[r²SCAN] Fe3Pt in P63/mmc, #194: unit-cell volume (16 atoms) = 210.0 Å³
[LDA] Hf3SnO8 in P-43m: cell volume = 127.8 Å³, number of formula units Z = 1
[PBE+U] LiTl2FeF6 in Fm-3m, #225: volume of the conventional unit cell (Z = 4) = 590.8 Å³, volume per atom = 14.77 Å³
[HSE06] Rb2ZrCl4Br2 in I4/m, #87: unit cell volume (18 atoms) = 602.9 Å³, volume per atom = 33.50 Å³